First-principles data

## beta-Cu2HgI4 (I-42m), +3% strain along [001], no Poisson relaxation
HSE06 results
lowest optical phonon at the zone centre (negative if imaginary): 38.45 cm⁻¹

## BaAgP (P63/mmc)
r²SCAN results
lowest optical phonon at the zone centre (negative if imaginary): 69.14 cm⁻¹
mean lattice thermal conductivity at 300 K: 3.830 W/(m K)
lattice thermal conductivity across the c axis at 300 K: 3.771 W/(m K)
lattice thermal conductivity along the c axis at 300 K: 3.947 W/(m K)
mean lattice thermal conductivity at 300 K with a single isotope of each element: 3.868 W/(m K)

## Ga3AlSb3As (Cm)
PET-OMAD-S (machine-learned potential) results
lowest optical phonon at the zone centre (negative if imaginary): 46.79 cm⁻¹

## TiCuPtAl (F-43m)
EAM (force field) results
lowest optical phonon at the zone centre (negative if imaginary): 120.6 cm⁻¹

## BaAg2NbS4 (I222)
r²SCAN results
lowest optical phonon at the zone centre (negative if imaginary): 11.44 cm⁻¹

## CrB-type NbB, under biaxial strain of +1.5% in the (010) plane
HSE06 results
lowest optical phonon at the zone centre (negative if imaginary): 205.2 cm⁻¹

## Ti3TaIn2 (P-3m1)
HSE06 results
lowest optical phonon at the zone centre (negative if imaginary): 89.04 cm⁻¹

## WGe2 (I4/mmm)
vdW-DF results
lowest optical phonon at the zone centre (negative if imaginary): 140.9 cm⁻¹

## Ca6Ge2O (Fm-3m), fixed Ca6Sn2O cell
PBEsol results
lowest optical phonon at the zone centre (negative if imaginary): -71.47 cm⁻¹

## SrAs2O6 (P-31m)
PBEsol results
lowest optical phonon at the zone centre (negative if imaginary): 127.4 cm⁻¹
mean lattice thermal conductivity at 300 K: 12.13 W/(m K)
lattice thermal conductivity across the c axis at 300 K: 15.04 W/(m K)
lattice thermal conductivity along the c axis at 300 K: 6.298 W/(m K)
mean lattice thermal conductivity at 300 K with a single isotope of each element: 12.18 W/(m K)

## CsCd2BO3BrCl (R3)
r²SCAN results
lowest optical phonon at the zone centre (negative if imaginary): 21.97 cm⁻¹

## CrVCo4Al2 (R-3m)
PET-OMat-S (machine-learned potential) results
lowest optical phonon at the zone centre (negative if imaginary): 160.8 cm⁻¹

## In2AlAs2N (Imm2)
PET-OMat-S (machine-learned potential) results
lowest optical phonon at the zone centre (negative if imaginary): 33.29 cm⁻¹

## CsBiF4 (P4/mmm)
PBEsol results
remark: doubtful: two programs disagree under PBEsol
lowest optical phonon at the zone centre (negative if imaginary): 32.71 cm⁻¹

## Zn4N (Pm-3m)
SevenNet-0 (machine-learned potential) results
lowest optical phonon at the zone centre (negative if imaginary): -78.32 cm⁻¹

## NaLaHfO4 (P4/nmm)
PET-OMat-S (machine-learned potential) results
lowest optical phonon at the zone centre (negative if imaginary): -61.47 cm⁻¹